* Na2NbVS4 in P-6m2, #187, Hf dopant on a vanadium site, 1 out of 4: PBEsol+DMFT (remark: doubtful: differences from other cells or methods may come from unequal k-meshes, smearings or other settings) largest screened d-shell local moment in the paramagnetic phase 0.691 μ_B, instantaneous d-shell moment (maximum over sites) 1.979 μ_B
* BaAu2Bi4 in P42/mnm, #136: r²SCAN+rVV10 theoretical band gap 0.00 eV